First-principles data

At the r²SCAN with independent particles and HSE06's gap, at 589 nm level, hexagonal B2Na3Nb3O12 (P-62m) shows a birefringence at 589 nm, if that lies below the direct gap of 0.081 and a refractive index at 589 nm, if that lies below the direct gap of 2.05. According to r²SCAN+rVV10 with independent particles and HSE06's gap, at 589 nm, tetragonal ClNNa2Zn (P4/mmm) has a birefringence at 589 nm, if that lies below the direct gap of 0.372 and a refractive index at 589 nm, if that lies below the direct gap of 1.99. At the r²SCAN+rVV10 with independent particles and HSE06's gap, at 589 nm level, orthorhombic AgBr2Rb (Cmcm) shows a birefringence at 589 nm, if that lies below the direct gap of 0.041 and a refractive index at 589 nm, if that lies below the direct gap of 1.87. At the r²SCAN with independent particles and HSE06's gap, at 589 nm level, trigonal Ba3Hf2O9Sb (P3m1) shows a birefringence at 589 nm, if that lies below the direct gap of 0.030 and a refractive index at 589 nm, if that lies below the direct gap of 2.16.